Calculated properties

Formula & Space group & Method & Result \\
\hline
Ca4NZn2 & I41/amd & DFT-r2SCAN & conventional cell volume 660.2 Å³; number of formula units Z 4 \\
Ni5P2 & P63cm & DFT-r2SCAN & unit cell volume (Z = 6) 446.0 Å³; volume per atom 10.62 Å³ \\
SrLa5Se8 & I-4 & r²SCAN+rVV10 & volume of the conventional unit cell (Z = 2) 750.4 Å³ \\
Hf3N8P2Zn & R-3m & DFT-r2SCAN & volume of the unit cell (hexagonal axes, Z = 3) 451.9 Å³ \\
wolframite-type gallium tantalate & - & DFT-r2SCAN & unit cell volume (12 atoms) 127.2 Å³ \\
Y3Au2Ga & P4/mmm & PET-OMat-S (machine-learned potential) & cell volume V (6 atoms) 139.4 Å³; volume per atom 23.23 Å³ \\
LiAg3Si2O6 & P21 & r²SCAN+rVV10 & volume of the unit cell (24 atoms) 293.3 Å³ \\
Pd2Pt13 & P-1 & DFT-r2SCAN & conventional cell volume 228.4 Å³; number of atoms in the cell 15 \\